Simulation summary

We ran r2SCAN on Co0.79Hf0.15Mo0.06 metallic glass (remark: a learned potential made the glass) and found that its material density is 10.396 g/cm³ and its formation energy per atom is 0.005 eV per atom.
When Mg2Ge2Sb3P in C2, monoclinic is calculated with r2SCAN, the D_calc is 4.27 g/cm³, the energy relative to competing phases is 125 meV per atom and the energy of cohesion is 2.96 eV per atom.